Calculations on Cl2CsIPb in P4/mmm with SevenNet-l3i5 (machine-learned potential) yield a formation energy of -1.40 eV/atom. With DFT-PBEsol, we obtain for In2GaYN4 in Pm (+1% uniaxial strain along [001]) a hole mass (harmonic mean over directions) of 1.857 m_e, an energy relative to the unstrained cell of 0.624 meV/atom and a uniaxial stress, positive in tension of 1.392 GPa. With PET-OMAD-S (machine-learned potential), we obtain for C2MoSi in R3m a formation energy of 0.25 eV/atom. With VASP (PBE), we obtain for Li–O in 4 nm of Al4Ga13In19N36 a level above the valence edge of 0.2763 eV, a log10 of the SRH lifetime of -4.89 s and an internal quantum efficiency at 1000 A/cm² of 38.6 %. With DFT (r2SCAN), we obtain for CHfNNb in P4/mmm an elastic Debye temperature of 611.3 K. Calculations on Cu2O in Pn-3m with DFT (r2SCAN) yield a magnetic moment of 0.00 μB/atom. Calculations on CuGe4P3 in R3m with DFT-PBE yield a density of 4.44 g/cm³, an energy above competing phases of 28 meV/atom, a cohesive energy of 3.65 eV/atom and a states at Fermi level of 0.064 per eV per atom. Calculations on YBiCu2S4 in P3m1 with Slack's formula on PBEsol's elastic constants yield a lattice thermal conductivity at 300 K by Slack's formula of 3.1 W/(m K).